First-principles data

RPBE gives the Y₂ZrN₃(001) surface (No. 139) (remark: on (001), N next to Y, H to N) a dissociative chemisorption energy of NH₃ with fragments on neighbouring sites at the RPBE level of -0.08 eV.